Calculated properties

DFT-r2SCAN predicts that HfIrCuSn in No. 216 (remark: elastically unstable) has a second-order elastic constant C11 of 176 GPa, a second-order elastic constant C12 of 184 GPa and a second-order elastic constant C44 of 81.1 GPa.
r2SCAN+rVV10 gives C₆H₃Li₂N₃O₇ in No. 4 a bulk modulus divided by modulus of rigidity of 2.69, a compressional wave velocity of 3.99 km/s, a shear wave velocity of 1.99 km/s, a mean sound velocity v_m of 2.23 km/s, a Debye temperature of 307 K and an amorphous limit of the lattice thermal conductivity of 0.95 W m-1 K-1.